First-principles data

At the HSE06 level, SrSb2O6 [R32] shows a unit cell volume (hexagonal axes) of 353.7 Å³ and a number of atoms in the cell of 27.